DFT results

* β-cristobalite silicon(IV) oxide [I$\bar{4}$2d], under biaxial strain of +0.5% in the (001) plane: DFT (PBE) static k value 3.9 [experimental value: unstrained SiO2 (amorphous): static permittivity 3.9 (298 K)]
* NbSiO4 [I41/amd]: r2SCAN+rVV10 cell volume per atom 10.6 Å3/atom
* HfTi2C3 [I4/mmm]: PET-OMAD-S (machine-learned potential) (remark: without LO-TO splitting) top zone-centre optical mode 681 cm⁻¹
* ThTi$_2$N$_4$ [C2/c]: DFT (r2SCAN) computed direct band gap 2.03 eV
* NdRu2Si2 [I4/mmm]: DFT (r2SCAN) enthalpy of formation -0.95 eV/atom
* tin(II) oxide [Pmn2$_1$]: r2SCAN+rVV10 (remark: without LO-TO splitting) top zone-centre optical mode 527 cm⁻¹
* NiTiAs$_2$O$_6$ [R3]: r2SCAN+rVV10 bulk modulus K 48 GPa
* LuHfO$_3$F [P$\bar{1}$]: DFT (r2SCAN) cell volume per atom 12.3 Å3/atom